First-principles data

Task: estimate the HSE06 result for the (C_O–H_i) defect complex in m-zirconium oxide.
Answer: metastable ε(4+/3+) − Ev 1.80 eV, metastable Ec − ε(4+/3+) 3.41 eV, metastable ε(3+/2+) − Ev 2.86 eV, metastable Ec − ε(3+/2+) 2.35 eV, metastable ε(2+/+) − Ev 2.56 eV and metastable Ec − ε(2+/+) 2.65 eV

Task: estimate the r²SCAN result for the (S_O–W_Hf) defect complex in monoclinic hafnium dioxide (remark: a level of S_O–W_Hf may be missing).
Answer: metastable ε(5+/4+) − Ev -0.20 eV, metastable ε(4+/3+) − Ev 1.02 eV, metastable ε(3+/2+) − Ev 0.40 eV and metastable ε(−/2−) − Ev 4.53 eV